Q: What does DFT-HSE06 give for Sc3SiSe2 [Immm]?
A: The conventional cell volume is 243.9 Å³ and the number of formula units Z is 2.

Task: estimate the HISS result for Sr2Cu2ZnO2Se2 [I4/mmm, no. 139].
Answer: conventional cell volume (Z = 2) 303.1 Å³

Q: What does DFT-r2SCAN give for Ca3Pd3Al [Cmcm]?
A: The conventional cell volume (Z = 4) is 625.0 Å³.

Q: What does r²SCAN+rVV10 give for BaSn2 [P-3m1, no. 164]?
A: The conventional cell volume (3 atoms) is 105.7 Å³.